Calculations on Na2CaPuF8 (space group I-4m2) with DFT-HSE06 yield a theoretical minimum direct energy gap of 3.94 eV.

With DFT-HSE06, we obtain for Hf2(AsO4)2(SO4) (space group Cc) a theoretical minimum direct energy gap of 6.87 eV, a theoretical band gap with SOC of 6.86 eV and a theoretical direct gap Eg,dir with spin-orbit coupling included of 6.86 eV.

With HSE06+D3, we obtain for Be4PoTe3 (space group Pmn21) a theoretical minimum direct energy gap of 2.65 eV, a theoretical band gap with SOC of 2.05 eV and a theoretical density of 5.98 g/cm3.

Calculations on MgGaRhO4 (space group Imma) with DFT-HSE06 yield a theoretical minimum direct energy gap of 2.58 eV and a theoretical band gap with SOC of 2.59 eV.

With DFT-HSE06, we obtain for orthorhombic Al2 O3 (space group Pbca) a theoretical minimum direct energy gap of 7.67 eV and a theoretical band gap with SOC of 7.66 eV. As measured, Al2 O3 (α (sapphire), R-3c) has a band gap of 8.8 eV. As measured, Al2 O3 (α, R-3c) has a band gap of 8.8 eV (300 K).

With DFT-HSE06, we obtain for Ba3ZnO4 (space group R-3c) a theoretical minimum direct energy gap of 3.54 eV and a theoretical band gap with SOC of 3.45 eV.

Calculations on hexagonal Ag3 Ca3 P2 Sb1 (space group P-62m) with DFT-HSE06 yield a theoretical minimum direct energy gap of 0.10 eV, a theoretical band gap with SOC of 0.08 eV and a theoretical direct gap Eg,dir with spin-orbit coupling included of 0.08 eV.

Calculations on triclinic B4 Cs1 K2 O10 P1 (space group P-1) with DFT-HSE06 yield a theoretical minimum direct energy gap of 6.70 eV and a theoretical band gap with SOC of 6.68 eV.